chromyl fluoride (CrO₂F₂) (P2₁/c, #14) / r²SCAN+rVV10 / Pugh's ductility index (B/G) 1.34 / vl 3.57 km s⁻¹ / transverse wave speed cT 2.18 km s⁻¹ / average elastic wave velocity vm 2.41 km s⁻¹ / Debye temperature (ΘD) 312 K / minimum lattice thermal conductivity 0.83 W/(m K)